Computed values

Hg2NiWO6 (P312); r²SCAN+U (remark: the magnetic order is undecided); total magnetic moment 1.0 μB/formula unit
tetragonal Ag3SbPo4 (No. 121); DFT-r2SCAN; magnetic moment per formula unit 0.00 μB
rhombohedral Zn7Ni8FeO16 (No. 166); r²SCAN+U; net magnetisation 0.00 μB per formula unit
tetragonal Gd2CuO4 (No. 139); r²SCAN+rVV10; net moment per formula unit 0.00 μB
trigonal Be5Si3 (No. 156); DFT-PBEsol; magnetic moment 0.00 μB per formula unit
spinel MgSc2Se4 (No. 227); DFT-r2SCAN; magnetic moment per formula unit 0.00 μB
rhombohedral ZnGa2S4 (No. 160); DFT-r2SCAN; magnetic moment 0.00 μB per formula unit
orthorhombic Co5Ni (No. 65); DFT (LDA); net magnetisation per formula unit 8.54 μ_B
TaSiAs (P4/nmm); DFT (LDA); magnetic moment per formula unit 0.00 μB
orthorhombic Y3Pt (No. 62); DFT-r2SCAN; net magnetic moment 0.6 μB per formula unit
monoclinic Mg6V4As2O21 (No. 12); DFT-r2SCAN; total spin moment 0.00 μB per formula unit
monoclinic RbEu2I5 (No. 14); r²SCAN+rVV10; magnetic moment per formula unit 14.0 μB
tetragonal LiScO2 (No. 141); DFT-r2SCAN; magnetic moment per formula unit 0.00 μB
triclinic Y2Zr2O7 (No. 2); r²SCANh; net magnetic moment 0.00 μB per formula unit
monoclinic TaNbO2N2 (No. 12); DFT-r2SCAN; total spin moment per formula unit 0.00 μB
CuFeAlO4 (C2221); r²SCAN+U; magnetic moment per formula unit 0.00 μB
orthorhombic Li2GeVO4 (No. 31); DFT-r2SCAN; magnetic moment per formula unit 0.00 μB
CsPaV2O7 (P4/mmm); DFT-r2SCAN; magnetic moment 0.00 μB per formula unit
hexagonal K4Pt3S5 (No. 193); DFT-r2SCAN; net magnetic moment 0.00 μB per formula unit
WFe2 (P63/mmc); DFT-r2SCAN; magnetic moment 5.19 μB/formula unit
Ca2Zr5N8 (C2/m); DFT-r2SCAN; magnetic moment 0.00 μB/formula unit
monoclinic K3SmI6 (No. 14); r²SCAN+rVV10 (remark: 4f moments left out); magnetic moment per formula unit 0.00 μB
rhombohedral CaV3O6 (No. 160); DFT-r2SCAN (remark: another spin order may be lower); total spin moment 5.0 μB/formula unit
BiSbO3 (Pna21); DFT-r2SCAN; magnetic moment per formula unit 0.00 μB
rhombohedral GaSiSe (No. 160); r²SCAN+D4; total spin moment 0.00 μB per formula unit
monoclinic HfSeI2 (No. 12); DFT-PBE; total magnetic moment 0.00 μB per formula unit
trigonal Sr5Ta4O15 (No. 165); DFT-r2SCAN; total magnetic moment 0.00 μB/formula unit
tetragonal Mn4Ni5PdCu2 (No. 107); DFT-r2SCAN (remark: another spin order may be lower); magnetic moment per formula unit 19.00 μB
tetragonal Pa2NiIn4Bi2 (No. 139); DFT-r2SCAN; net moment 0.00 μB/formula unit
orthorhombic CsTl2CuTiTe4 (No. 19); DFT-PBEsol; total magnetic moment 0.00 μB per formula unit
Ni12In3Sn (P4/mmm); r²SCAN+rVV10 (remark: another spin order may be lower); net magnetisation 2.97 μB per formula unit
rhombohedral ScGa2RhO6 (No. 166); DFT-r2SCAN; total spin moment per formula unit 0.00 μB